| formula | space group | method | result |
|---|---|---|---|
| Ag6ZnIn3 | P21/m, monoclinic | r²SCAN | resistivity times mean free path along worst axis 13.5 ×10⁻¹⁶ Ω m² |
| Sc2MgZr | R3m, rhombohedral | r²SCAN | resistivity times mean free path along worst axis 71.2 ×10⁻¹⁶ Ω m²; spin polarisation of current 7 % |
| Ti2NbAl5 | I4/mmm | r²SCAN | resistivity times mean free path along worst axis 18.5 ×10⁻¹⁶ Ω m² |
| VPdSi | Pnma, orthorhombic | r²SCAN | resistivity times mean free path along worst axis 194 ×10⁻¹⁶ Ω m² |